a relaxation time of 10 fs in r2SCAN with spin-orbit coupling gives TiSe3 (space group Pmmn) (temperature: 600, doping: 21) a maximum n-type power factor at 600 K (τ = 10 fs) of 102.3 μW/(cm K²) and a maximum p-type power factor at 600 K (τ = 10 fs) of 19.3 μW/(cm K²).